Q: What does DFT-r2SCAN give for SrPdAgZn (R3m, rhombohedral)?
A: The hyperbolic spectral bandwidth Δ(ħω) is 0.00 eV and the mean imaginary part of the interband dielectric function from 800 to 2500 nm is 31.

Q: What does DFT-r2SCAN give for Mn2CuAu9 (P4/mmm, tetragonal)?
A: The Fermi-level DOS including spin-orbit effects is 0.36 per eV per atom.